Simulation summary

glassy In-Ga-O (cation ratio In:Ga = 77:23) | r2SCAN with HSE06's shift (remark: a learned potential made the glass) | refractive index at 633 nm: 2.109